- Cd2Sn3O8 (space group #12), under an applied pressure of 1.5 GPa: PBEsol lowest optical phonon at the zone centre (negative if imaginary) 91.64 cm⁻¹